{"compound": "tetragonal Ni₇GaGe₂", "space_group": "I4/mmm", "method": "r2SCAN", "average volume per atom [Å³ per atom]": 12.3}
{"compound": "Mg2HfZrN4", "space_group": "P2/m", "system": "-2% biaxial strain in the (001) plane", "method": "r2SCAN", "average volume per atom [Å³ per atom]": 11.0}
{"compound": "rhombohedral Ca₃SnBr₈", "space_group": "R3̄m", "method": "r2SCAN+rVV10", "average volume per atom [Å³ per atom]": 32.6}
{"compound": "orthorhombic PdAgO₂", "space_group": "Pmmm", "system": "-1% (001) biaxial strain", "method": "BEEF-vdW", "average volume per atom [Å³ per atom]": 14.3}